Computed values

r²SCAN+rVV10 gives AgMg2Se4Sn (space group I-42m) a saturation magnetization of 0.041 T and a spin polarization at EF of 14 %.

DFT-r2SCAN gives CaGaSr2 (space group I-4) a saturation magnetization of 0.038 T and a spin polarization at EF of 97 %.

DFT-r2SCAN gives Sc6CoSb2 (space group P-62m) a saturation magnetization of 0.20 T and a spin polarization at EF of 39 %.

r²SCAN+rVV10 predicts that HfPu3Rb4Se8 (space group R-3m) has a saturation magnetization of 0.38 T and a spin polarization at EF of 100 %.

DFT-r2SCAN gives Cu2IO (space group I-42d) a saturation magnetization of 0.16 T and a spin polarization at EF of -100 %.

DFT-r2SCAN predicts that V3Co5 (space group Cmmm) has a saturation magnetization of 1.12 T and a spin polarization at EF of 19 %.

DFT-r2SCAN predicts that Cr4CuFeSe8 (space group F-43m) has a saturation magnetization of 0.29 T.

r²SCAN+rVV10 gives AlNb4Te8 (space group R3m) a saturation magnetization of 0.033 T.

r²SCAN+rVV10 gives NiRbSe3U (space group Cmcm) a saturation magnetization of 0.073 T and a spin polarization at EF of 100 %.

DFT-r2SCAN predicts that BaBiEuO6Sr (space group P-1) has a saturation magnetization of 0.44 T.

r²SCAN+U predicts that FeNi2O6Sn (space group R3) has a saturation magnetization of 0.23 T and a spin polarization at EF of -100 %.

r²SCAN+rVV10 predicts that CeNa2Te4Th (space group P2/m) has a saturation magnetization of 0.064 T and a spin polarization at EF of 51 %.

DFT-r2SCAN gives RbAgRu2O8 (space group C2/m) a saturation magnetization of 0.11 T and a spin polarization at EF of 100 %.

r²SCAN+U gives Ac2NbO6V (space group R-3) a saturation magnetization of 0.17 T.

DFT-r2SCAN gives AuPd3 (space group I4/mmm) a saturation magnetization of 0.15 T and a spin polarization at EF of -64 %.

DFT-r2SCAN predicts that Ga2MnY (space group Cmcm) has a saturation magnetization of 0.53 T and a spin polarization at EF of -48 %.